Computed values

At the r²SCAN + SOC level, trigonal trimagnesium dibismuthide (remark: The undoped crystal's own electrons and holes change the coefficient by 10 μV/K or more up to 10²⁰ per cm³ at 300 K, up to 10²⁰ at 600 K and up to 10²⁰ at 900 K, and the second set's often at heavier doping and lower temperature too. Those values, of which some even have their sign reversed, hang on the overlap, and on giving electrons and holes the same relaxation time. r2SCAN can close a real gap. HSE06 gives these bands no gap) shows an intrinsic Seebeck coefficient along the a axis at 300 K of -71 μV K⁻¹, an intrinsic Seebeck coefficient along the a axis at 600 K of -102 μV K⁻¹, an intrinsic Seebeck coefficient along the a axis at 900 K of -117 μV K⁻¹, an intrinsic Seebeck coefficient along the c axis at 300 K of -26 μV K⁻¹, an intrinsic Seebeck coefficient along the c axis at 600 K of -44 μV K⁻¹ and an intrinsic Seebeck coefficient along the c axis at 900 K of -54 μV K⁻¹.

According to HSE06 + SOC, La2BiO5 [No. 14] has an intrinsic Seebeck coefficient along the direction of highest electrical conductivity at 300 K of -24 μV K⁻¹, an intrinsic Seebeck coefficient along the direction of highest electrical conductivity at 600 K of -19 μV K⁻¹, an intrinsic Seebeck coefficient along the direction of highest electrical conductivity at 900 K of -21 μV K⁻¹, an intrinsic Seebeck coefficient along the second most conductive axis at 300 K of 77 μV K⁻¹, an intrinsic Seebeck coefficient along the second most conductive axis at 600 K of 68 μV K⁻¹ and an intrinsic Seebeck coefficient along the second most conductive axis at 900 K of 68 μV K⁻¹.